Simulation summary

[DFT-r2SCAN] BaAl₃Si (space group #107): 300 K resistivity of 8-nm-wide square nanowires calculated with the r²SCAN functional = 36.8 μΩ·cm
[DFT-PBE] Cs₄TlIBr₄ (space group #2): density = 3.95 g/cm³, formation energy with respect to competing phases = 19 meV atom⁻¹, cohesive energy per atom = 2.73 eV atom⁻¹
[DFT-PBE] Ag₃O₄ (space group #225): magnetization M = 0.00 μB per atom
[DFT-PBEsol] fluorite CdF2 (space group Fm-3m): bulk modulus B_0 = 108 GPa; vs measured: bulk modulus = 106 GPa
[rev-vdW-DF2] Dy₂MgO₂Cl₄ (space group #164): ΔE_f = -2.90 eV atom⁻¹
[DFT-r2SCAN] RbSrPd₄Tl₂ (space group #10): calculated energy gap = 0.00 eV
[r²SCAN+rVV10] RbTaOCl₄ (space group #75): lowest zone-center optical phonon frequency = 73 cm⁻¹, ω_max(Γ) with LO–TO splitting = 785 cm⁻¹, mean wavenumber of the polar vibrational modes = 112 cm⁻¹
[DFT-r2SCAN] LiBeN (space group #14): density = 1.97 g/cm³, formation energy with respect to competing phases = -84 meV atom⁻¹, cohesive energy per atom = 4.39 eV atom⁻¹